Calculated properties

When Ba3P4 (Fdd2) is calculated with HSE06 with spin–orbit coupling, the undoped Seebeck coefficient (a, 600 K) is -168 μV/K, the undoped Seebeck coefficient (a, 900 K) is -67 μV/K, the undoped Seebeck coefficient (b, 600 K) is -398 μV/K, the undoped Seebeck coefficient (b, 900 K) is -462 μV/K, the undoped Seebeck coefficient (c, 600 K) is -292 μV/K and the undoped Seebeck coefficient (c, 900 K) is -383 μV/K. When Tl2MnSnTe4 (I-42m) is calculated with r²SCAN+rVV10 and PBEsol+U, the highest polar longitudinal frequency is 203 cm-1. When Ba3Zr2O6 (I4/mmm) is calculated with r2SCAN, the interband ε2 (3 eV) is 1.0 and the interband ε2 (5 eV) is 2.6. When MgV2O4 (P-1, #2) is calculated with r²SCAN+U, the mean Bader charge (Mg) is 1.76 e, the mean Bader charge (V) is 1.91 e and the mean Bader charge (O) is -1.39 e. We ran HSE06 on Hf2CSi (P63/mmc, #194) and found that its elastic constant C33 is 323.7 GPa, its elastic constant C44 is 131.6 GPa, its Poisson's ratio (Hill average) is 0.221, its longitudinal speed of sound in a polycrystal is 5.557 km/s, its transverse speed of sound in a polycrystal is 3.326 km/s and its elastic Debye temperature is 439.9 K. When Sc4ZnS2 (Cmcm) is calculated with r2SCAN, the field gradient Vzz (Zn) is -1.92 ×10²¹ V/m², the field gradient's asymmetry (Zn) is 0.01, the quadrupole coupling size (Zn) is 5.66 MHz, the highest NQR line (Zn) is 1.70 MHz, the field gradient Vzz (S) is -0.53 ×10²¹ V/m² and the field gradient's asymmetry (S) is 0.89. We ran HSE06 on interstitial O next to interstitial O in ordered Hf0.5Zr0.5O2 (Pc, #7) (ordered alloy) and found that its net spin moment (charge +2) is 0 μB and its net spin moment (charge 0) is 0 μB. When Zr4GaN2 (Cmcm, #63) is calculated with r2SCAN, the unscreened plasma energy of free electrons is 3.27 eV, the least unscreened plasma energy over polarisations is 2.34 eV, the lowest plasmon is 15.90 eV, the sunlight absorbed by an opaque piece is 46 %, the daylight through a 10 nm film is 28 % and the width of hyperbolic range is 0.00 eV. When Al on Ge's site in AgCuCdGeSe4 (I-4) (in the growth that favours it most) is calculated with r²SCAN+rVV10 with HSE06 band edges, the formation energy with Fermi level at valence band top (charge 0) is 0.87 eV and the formation energy with Fermi level at valence band top (charge -1) is 0.92 eV. We ran r²SCAN+U+rVV10 on Cs2RbVCl6 (Fm-3m, #225) and found that its quadrupole coupling size (Rb) is 0.129 MHz, its highest NQR line (Rb) is 0.065 MHz, its field gradient Vzz (V) is 7.60 ×10²¹ V/m², its field gradient's asymmetry (V) is 0.00, its quadrupole coupling size (V) is 9.55 MHz and its highest NQR line (V) is 2.05 MHz. When a K2Ag2GeS4(001) slab (Fddd, #70) (20.7 Å slab) is calculated with HSE06, the surface energy is 0.2 J/m². When the trigonal boria-structured B2O3(01−11)/CuPd(110) interface is calculated with r²SCAN+rVV10 with HSE06 band edges, the electron barrier is 3.57 eV. We ran r2SCAN on CaAlAs (Cmcm, #63) and found that its reflectance (450 nm) is 42 %, its reflectance (550 nm) is 37 %, its reflectance (633 nm) is 36 % and its reflectance (650 nm) is 35 %. When RbSi3As3 (Pbam, #55) is calculated with r²SCAN+rVV10 shifted to the HSE06 gap, the computed onset above band gap is 0.07 eV, the onset of direct absorption at 10 per μm is 2.56 eV, the direct absorption at 589 nm is 1.4 per μm and the efficiency of an ideal solar cell 0.5 μm thick by direct absorption is 19.6 %. When SmZrF7 (P21, #4) is calculated with r2SCAN (remark: signs depend on the cell's orientation), the second-harmonic coefficient (d14) is -0.06 pm/V, the second-harmonic coefficient (d22) is 0.03 pm/V, the second-harmonic coefficient (d23) is -0.02 pm/V and the second-harmonic coefficient (d16) is -0.01 pm/V. When chalcopyrite-type LiPN2 is calculated with r2SCAN, the highest polar longitudinal frequency is 1181 cm-1. We ran HSE06 with spin–orbit coupling on holes in the valence band of BaIr2B2 (I4/mmm, #139) and found that its highest power factor over relaxation time (300 K) is 0.18 ×10¹⁰ W/(m K² s), its highest power factor over relaxation time (600 K) is 1.0 ×10¹⁰ W/(m K² s) and its highest power factor over relaxation time (900 K) is 1.5 ×10¹⁰ W/(m K² s). We ran r²SCAN+rVV10 on SbF5 (C2/c, #15) and found that its volume is 13 Å³ per atom. We ran r2SCAN on Sr2Pd6SnB (R-3m, #166) and found that its plasma frequency is 3.40 eV, its rms Fermi velocity is 4.67 ×10⁵ m/s, its resistivity times mean free path is 21.6 ×10⁻¹⁶ Ω m², its lowest plasma frequency is 3.16 eV, its highest plasma frequency is 3.83 eV and its resistivity times mean free path along best axis is 18.0 ×10⁻¹⁶ Ω m². We ran MACE-MPA-0 (machine-learned potential) on RhCu3Al4 (P4/mmm, #123) and found that its volume is 13 Å³ per atom. When KAuTe3 (C2/c, #15) is calculated with r²SCAN+rVV10, the distance to the next valence band is 0.44 eV. When ordered In0.5Ga0.5N (I-42d, #122) is calculated with r2SCAN, the percent change of axes for 1 percent of volume (a) is 0.32 and the percent change of axes for 1 percent of volume (c) is 0.36. We ran DD-RSH-CAM on substitutional Li on the Mg site in La3MgAlS7 (P63, #173) (remark: further charges may be stable) and found that its transition level above valence band (+1/-1) is 0.54 eV and its transition level below conduction band (+1/-1) is 3.21 eV. We ran r²SCAN with spin–orbit coupling on Na2HgOBr2 (Cmcm) and found that its valence spin splitting is 0.00 meV, its valence spin splitting coefficient α is 0.00 eV Å, its conduction spin splitting is 0.00 meV and its conduction spin splitting coefficient α is 0.00 eV Å. When a TiO2(100) [P42/mnm]/GdNbO4(010) stack is calculated with r²SCAN+rVV10 with HSE06 band edges (remark: 4f levels left out), the valence offset (film less substrate) is 0.543 eV and the conduction offset (film less substrate) is -1.27 eV. We ran r2SCAN on Zr2TaSi2 (P4/mbm) and found that its volume is 18 Å³ per atom. When Ti4Ir3 (I4/mmm) is calculated with r2SCAN, the volume is 15 Å³ per atom. When Li2ZnSiSe2S2 (C2, #5) is calculated with optPBE-vdW, the electron effective mass is 0.34 electron masses. We ran r2SCAN on HfNbN2 (Pbcm) and found that its nearest neighbours (Nb–N) is 2.20 Å and its nearest neighbours (Hf–N) is 2.23 Å. When S on Cl's site in Na6CdCl8 (Fm-3m) (site 24e at 0.24 0 0, in the growth that favours it most) is calculated with r²SCAN with HSE06 band edges, the formation energy with Fermi level at valence band top (charge +3) is -1.05 eV, the formation energy with Fermi level at valence band top (charge +2) is -0.45 eV, the formation energy with Fermi level at valence band top (charge +1) is 0.39 eV, the formation energy with Fermi level at valence band top (charge 0) is 1.98 eV and the formation energy with Fermi level at valence band top (charge -1) is 4.52 eV. We ran r²SCAN+rVV10 on Sr3P2 (I-42d, #122) and found that its bulk modulus is 38 GPa. We ran r2SCAN on neutral Ti on the Al site (5-fold site) in Ti2CoCu3Al2 (Pm, #6) (32 atoms per supercell) and found that its density of states within about 0.4 eV of the Fermi level is 0.672 states/eV per atom.